r2SCAN gives Ti8MnCu3 (P4/mmm) a volume-normalized absorption cross section of a small nanosphere in water (400–700 nm) of 16 μm²/μm³ and a volume-normalized absorption cross section of a small nanosphere in water (700–1350 nm) of 4.3 μm²/μm³. r2SCAN gives YMgRh4Ga2 (P4/mmm) a volume-normalized absorption cross section of a small nanosphere in water (400–700 nm) of 14 μm²/μm³ and a volume-normalized absorption cross section of a small nanosphere in water (700–1350 nm) of 5.4 μm²/μm³. r2SCAN predicts that Ba2Zn2Al3 (C2/m) has a volume-normalized absorption cross section of a small nanosphere in water (400–700 nm) of 17 μm²/μm³ and a volume-normalized absorption cross section of a small nanosphere in water (700–1350 nm) of 6.2 μm²/μm³. r2SCAN gives Ru5PdGa6 (Immm) a volume-normalized absorption cross section of a small nanosphere in water (400–700 nm) of 16 μm²/μm³ and a volume-normalized absorption cross section of a small nanosphere in water (700–1350 nm) of 10 μm²/μm³. r2SCAN predicts that ScS (scandium monosulfide) (P63/mmc) has a volume-normalized absorption cross section of a small nanosphere in water (400–700 nm) of 36 μm²/μm³ and a volume-normalized absorption cross section of a small nanosphere in water (700–1350 nm) of 9.3 μm²/μm³. r2SCAN predicts that YMg2Al (P4/mmm) has a volume-normalized absorption cross section of a small nanosphere in water (400–700 nm) of 20 μm²/μm³ and a volume-normalized absorption cross section of a small nanosphere in water (700–1350 nm) of 6.2 μm²/μm³. r2SCAN predicts that ScAuAl (Pnma) has a volume-normalized absorption cross section of a small nanosphere in water (400–700 nm) of 20 μm²/μm³ and a volume-normalized absorption cross section of a small nanosphere in water (700–1350 nm) of 6.5 μm²/μm³. r2SCAN+rVV10 predicts that Ba2AuGaP (P21/m) has a volume-normalized absorption cross section of a small nanosphere in water (400–700 nm) of 15 μm²/μm³ and a volume-normalized absorption cross section of a small nanosphere in water (700–1350 nm) of 8.6 μm²/μm³. r2SCAN gives WRhP2 (P63/mmc) a volume-normalized absorption cross section of a small nanosphere in water (400–700 nm) of 11 μm²/μm³ and a volume-normalized absorption cross section of a small nanosphere in water (700–1350 nm) of 4.6 μm²/μm³. r2SCAN+rVV10 predicts that Rb2Pd2Hg (R-3m) has a volume-normalized absorption cross section of a small nanosphere in water (400–700 nm) of 43 μm²/μm³ and a volume-normalized absorption cross section of a small nanosphere in water (700–1350 nm) of 17 μm²/μm³. r2SCAN gives La4CoZn3 (P4/mmm) a volume-normalized absorption cross section of a small nanosphere in water (400–700 nm) of 18 μm²/μm³ and a volume-normalized absorption cross section of a small nanosphere in water (700–1350 nm) of 5.8 μm²/μm³. r2SCAN gives Ta2VMn (P4/mmm) a volume-normalized absorption cross section of a small nanosphere in water (400–700 nm) of 11 μm²/μm³ and a volume-normalized absorption cross section of a small nanosphere in water (700–1350 nm) of 4.9 μm²/μm³. r2SCAN predicts that Fr2EuF4 (I4/mmm) has a volume-normalized absorption cross section of a small nanosphere in water (400–700 nm) of 4.1 μm²/μm³ and a volume-normalized absorption cross section of a small nanosphere in water (700–1350 nm) of 0.95 μm²/μm³. r2SCAN predicts that KPt4Ge4 (I422) has a volume-normalized absorption cross section of a small nanosphere in water (400–700 nm) of 11 μm²/μm³ and a volume-normalized absorption cross section of a small nanosphere in water (700–1350 nm) of 4.2 μm²/μm³. r2SCAN gives TaRhGe (Pnma) a volume-normalized absorption cross section of a small nanosphere in water (400–700 nm) of 12 μm²/μm³ and a volume-normalized absorption cross section of a small nanosphere in water (700–1350 nm) of 3.2 μm²/μm³. r2SCAN predicts that Zr4GeC3 (P63/mmc) has a volume-normalized absorption cross section of a small nanosphere in water (400–700 nm) of 16 μm²/μm³ and a volume-normalized absorption cross section of a small nanosphere in water (700–1350 nm) of 5.5 μm²/μm³. r2SCAN gives YScPd (Pnma) a volume-normalized absorption cross section of a small nanosphere in water (400–700 nm) of 22 μm²/μm³ and a volume-normalized absorption cross section of a small nanosphere in water (700–1350 nm) of 6.4 μm²/μm³. r2SCAN gives CaNi4As2 (R-3m) a volume-normalized absorption cross section of a small nanosphere in water (400–700 nm) of 25 μm²/μm³ and a volume-normalized absorption cross section of a small nanosphere in water (700–1350 nm) of 5.8 μm²/μm³. r2SCAN+rVV10 predicts that Ca3La3YS8 (R-3m) has a volume-normalized absorption cross section of a small nanosphere in water (400–700 nm) of 3.4 μm²/μm³ and a volume-normalized absorption cross section of a small nanosphere in water (700–1350 nm) of 21 μm²/μm³. r2SCAN predicts that PdCu4Ga (P-3m1) has a volume-normalized absorption cross section of a small nanosphere in water (400–700 nm) of 30 μm²/μm³ and a volume-normalized absorption cross section of a small nanosphere in water (700–1350 nm) of 2.3 μm²/μm³. r2SCAN predicts that CuZn6Ga (P4/mmm) has a volume-normalized absorption cross section of a small nanosphere in water (400–700 nm) of 8.1 μm²/μm³ and a volume-normalized absorption cross section of a small nanosphere in water (700–1350 nm) of 0.59 μm²/μm³. r2SCAN gives Ti4Zn2N (Fd-3m) a volume-normalized absorption cross section of a small nanosphere in water (400–700 nm) of 14 μm²/μm³ and a volume-normalized absorption cross section of a small nanosphere in water (700–1350 nm) of 5.1 μm²/μm³. r2SCAN gives Ca2Pt4AuGa3 (P-4m2) a volume-normalized absorption cross section of a small nanosphere in water (400–700 nm) of 22 μm²/μm³ and a volume-normalized absorption cross section of a small nanosphere in water (700–1350 nm) of 5.0 μm²/μm³. r2SCAN gives Pd4Cu3Ge2 (C2/m) a volume-normalized absorption cross section of a small nanosphere in water (400–700 nm) of 24 μm²/μm³ and a volume-normalized absorption cross section of a small nanosphere in water (700–1350 nm) of 4.4 μm²/μm³. r2SCAN gives Y6SiSe2S3 (C2/m) a volume-normalized absorption cross section of a small nanosphere in water (400–700 nm) of 23 μm²/μm³ and a volume-normalized absorption cross section of a small nanosphere in water (700–1350 nm) of 22 μm²/μm³. r2SCAN predicts that Sc2TiIr3 (P4/mmm) has a volume-normalized absorption cross section of a small nanosphere in water (400–700 nm) of 13 μm²/μm³ and a volume-normalized absorption cross section of a small nanosphere in water (700–1350 nm) of 3.7 μm²/μm³. r2SCAN predicts that Y3Mg3Pt2Ag (P-62m) has a volume-normalized absorption cross section of a small nanosphere in water (400–700 nm) of 23 μm²/μm³ and a volume-normalized absorption cross section of a small nanosphere in water (700–1350 nm) of 6.5 μm²/μm³. r2SCAN predicts that LaRhN (P42/mmc) has a volume-normalized absorption cross section of a small nanosphere in water (400–700 nm) of 23 μm²/μm³ and a volume-normalized absorption cross section of a small nanosphere in water (700–1350 nm) of 5.7 μm²/μm³. r2SCAN predicts that Ba2Au5Zn5 (Amm2) has a volume-normalized absorption cross section of a small nanosphere in water (400–700 nm) of 22 μm²/μm³ and a volume-normalized absorption cross section of a small nanosphere in water (700–1350 nm) of 4.6 μm²/μm³. r2SCAN predicts that UMo13P9 (P-6m2) has a volume-normalized absorption cross section of a small nanosphere in water (400–700 nm) of 12 μm²/μm³ and a volume-normalized absorption cross section of a small nanosphere in water (700–1350 nm) of 4.0 μm²/μm³. r2SCAN predicts that Sc2FeZn3 (R-3m) has a volume-normalized absorption cross section of a small nanosphere in water (400–700 nm) of 21 μm²/μm³ and a volume-normalized absorption cross section of a small nanosphere in water (700–1350 nm) of 6.0 μm²/μm³. r2SCAN predicts that Sc8GaS4 (I4/m) has a volume-normalized absorption cross section of a small nanosphere in water (400–700 nm) of 22 μm²/μm³ and a volume-normalized absorption cross section of a small nanosphere in water (700–1350 nm) of 7.5 μm²/μm³.